{"compound": "TiMoB2", "space_group": "Amm2", "method": "GGA-PBE", "formation energy [eV atom⁻¹]": -0.82}
{"compound": "Fe3PdF12", "space_group": "C2/c", "method": "r2SCAN+U", "theoretical bandgap [eV]": 0.35}
{"compound": "BaMg2Sb2", "space_group": "P-3m1", "method": "PBE0@PBE", "theoretical bandgap [eV]": 2.04}
{"compound": "SrNiP", "space_group": "P63/mmc", "system": "wavelength: 633, thickness: 10", "method": "r2SCAN, from the optical spectrum", "free-carrier plasma frequency ω_p [eV]": 4.37}
{"compound": "Na4Ta5W4H12", "space_group": "I4/mmm", "method": "r²SCAN", "ρ [g/cc]": 10.57, "cohesive energy (E_coh) [eV atom⁻¹]": 4.31, "DOS at E_F [per eV per atom]": 0.132}
{"compound": "YCu4AuS4", "space_group": "C2/c", "method": "GGA-PBE", "ρ [g/cc]": 5.94, "energy above the convex hull of competing phases [meV atom⁻¹]": 39, "cohesive energy (E_coh) [eV atom⁻¹]": 3.97}
{"compound": "ScY2GaN4", "space_group": "R-3m", "method": "GGA-PBEsol", "C13 [GPa]": 97.91, "C33 [GPa]": 362.8, "C44 [GPa]": 85.42, "Poisson's ratio from the Hill-averaged bulk and shear moduli": 0.299, "longitudinal acoustic velocity (polycrystalline average) [km s⁻¹]": 7.167, "aggregate shear-wave velocity V_S [km s⁻¹]": 3.834}
{"compound": "K4BeSb2", "space_group": "R-3m", "method": "GGA-PBEsol", "formation energy [eV atom⁻¹]": -0.32}
{"compound": "Sc2FeSi2", "space_group": "P4/mbm", "method": "r²SCAN", "V/N [A^3/atom]": 16.4}
{"compound": "Y2Ru3Si5", "space_group": "Ibam", "method": "r²SCAN", "magnetic moment per atom [μ_B/atom]": 0.00}
{"compound": "CaMg2As2", "space_group": "P-3m1", "system": "2 GPa", "method": "GGA-PBEsol", "change in cell volume [%]": -3.448}
{"compound": "orthorhombic perovskite SrNbO3", "method": "r²SCAN", "formation energy [eV atom⁻¹]": -3.10}
{"compound": "SeI2 (selenium diiodide)", "space_group": "P42/mnm", "method": "HSE06@PBE", "theoretical smallest valence-to-conduction band gap at the same k-point [eV]": 1.741}
{"compound": "wurtzite magnesium telluride", "method": "r2SCAN+rVV10", "magnetic moment per atom [μ_B/atom]": 0.00}
{"compound": "CaTe3", "space_group": "Im-3m", "method": "r2SCAN+rVV10, from the optical spectrum", "free-carrier plasma frequency ω_p [eV]": 7.46}
{"compound": "NiCo2VS4", "space_group": "P-42m", "method": "r²SCAN", "remark": "the magnetic order is undecided", "largest atom-resolved magnetic moment [Bohr magnetons]": 1.95, "net magnetization [T]": 0.40, "magnitude of the spin polarisation P at the Fermi energy [%]": 95, "energetic preference for ferromagnetism over the lowest-lying alternative ordering [meV per magnetic atom]": 3}
{"compound": "KCa3N", "space_group": "P63/mmc", "method": "r2SCAN+rVV10", "magnetic moment per atom [μ_B/atom]": 0.00}
{"compound": "LiCu2S2", "space_group": "I-42d", "method": "r²SCAN", "formation energy [eV atom⁻¹]": -0.62}
{"compound": "LiBGeO4", "space_group": "I-4", "system": "(001) plane strained biaxially by -2.4%", "method": "GGA-PBEsol", "remark": "doubtful", "orientationally averaged effective hole mass (harmonic average) [m0]": 3.574}
{"compound": "RbVF3", "space_group": "Pm-3m", "system": "bands: r2scan", "method": "r²SCAN", "bandwidth W of the frontier d manifold [eV]": 1.07, "dominant hopping parameter t for the frontier d bands [eV]": 0.126, "energy spread of the frontier d-orbital levels [eV]": 0.00}
{"compound": "KGd3S5", "space_group": "C2/m", "method": "GGA-PBE", "formation energy [eV atom⁻¹]": -1.98}
{"compound": "RbInSn", "space_group": "P4/nmm", "method": "r²SCAN", "magnetic moment per atom [μ_B/atom]": 0.00}
{"compound": "LiPO3 (lithium metaphosphate)", "space_group": "Aem2", "method": "r²SCAN", "ρ [g/cc]": 2.40, "cohesive energy (E_coh) [eV atom⁻¹]": 5.14, "measured": "LiPO3 (phase not stated): density 2.461 g/cm³"}
{"compound": "thallium indium disulfide-III", "method": "GGA-PBEsol", "lowest zone-center optical phonon frequency (negative if imaginary) [cm⁻¹]": 35.11, "orientation-averaged phonon thermal conductivity at room temperature [W/(m·K)]": 1.377, "phonon thermal conductivity perpendicular to the c-axis at room temperature [W/(m·K)]": 1.494, "average lattice thermal conductivity of the isotopically pure crystal at room temperature [W/(m·K)]": 1.378}